[r2SCAN+rVV10] amorphous (Al2O3)0.437(CaO)0.413(P2O5)0.151 (remark: a learned potential made the glass; this method failed its lab check; its conductivities tend to be low): Allen-Feldman thermal conductivity at 300 K = 0.955 W/(m K), thermal diffusivity at 300 K = 0.434 mm²/s
[r2SCAN+rVV10] amorphous (ZrO2)0.571(Al2O3)0.19(HfO2)0.238 (remark: a learned potential made the glass; this method failed its lab check; its conductivities tend to be low): Allen-Feldman thermal conductivity at 300 K = 0.989 W/(m K), thermal diffusivity at 300 K = 0.390 mm²/s
[r2SCAN+rVV10] amorphous (Ta2O5)0.212(TeO2)0.788 (remark: a learned potential made the glass; this method failed its lab check; its conductivities tend to be low): Allen-Feldman thermal conductivity at 300 K = 0.563 W/(m K), thermal diffusivity at 300 K = 0.272 mm²/s
[r2SCAN+rVV10] amorphous Sb27As22Sn15Te36 (remark: a learned potential made the glass; this method failed its lab check; its conductivities tend to be low): Allen-Feldman thermal conductivity at 300 K = 0.167 W/(m K), thermal diffusivity at 300 K = 0.132 mm²/s
[r2SCAN+rVV10] amorphous Ge38Sb22Te40 (remark: a learned potential made the glass; this method failed its lab check; its conductivities tend to be low): Allen-Feldman thermal conductivity at 300 K = 0.159 W/(m K), thermal diffusivity at 300 K = 0.123 mm²/s
[r2SCAN+rVV10] amorphous In78Ga17Sn5 oxide (remark: a learned potential made the glass; this method failed its lab check; its conductivities tend to be low): Allen-Feldman thermal conductivity at 300 K = 0.803 W/(m K), thermal diffusivity at 300 K = 0.320 mm²/s
[r2SCAN+rVV10] amorphous (Al2O3)0.66(La2O3)0.22(Y2O3)0.12 (remark: a learned potential made the glass; this method failed its lab check; its conductivities tend to be low): Allen-Feldman thermal conductivity at 300 K = 0.902 W/(m K), thermal diffusivity at 300 K = 0.404 mm²/s
[r2SCAN+rVV10] amorphous (SiO2)0.55(MgO)0.45 (remark: a learned potential made the glass; this method failed its lab check; its conductivities tend to be low): Allen-Feldman thermal conductivity at 300 K = 1.04 W/(m K), thermal diffusivity at 300 K = 0.487 mm²/s
[r2SCAN+rVV10] amorphous Al0.73La0.27O1.147N0.235 (remark: a learned potential made the glass; this method failed its lab check; its conductivities tend to be low): Allen-Feldman thermal conductivity at 300 K = 0.945 W/(m K), thermal diffusivity at 300 K = 0.426 mm²/s
[r2SCAN+rVV10] amorphous C55H35Si10 (mass density 2.283 g cm⁻³) (remark: a learned potential made the glass; the glass is under strong stress; this method failed its lab check; its conductivities tend to be low): Allen-Feldman thermal conductivity at 300 K = 1.06 W/(m K), thermal diffusivity at 300 K = 0.529 mm²/s
[r2SCAN+rVV10] amorphous Zr83Hf17 oxide (remark: a learned potential made the glass; this method failed its lab check; its conductivities tend to be low): Allen-Feldman thermal conductivity at 300 K = 0.964 W/(m K), thermal diffusivity at 300 K = 0.384 mm²/s
[r2SCAN+rVV10] a-Hf0.53Si0.24Al0.23Ox (remark: a learned potential made the glass; this method failed its lab check; its conductivities tend to be low): Allen-Feldman thermal conductivity at 300 K = 0.731 W/(m K), thermal diffusivity at 300 K = 0.315 mm²/s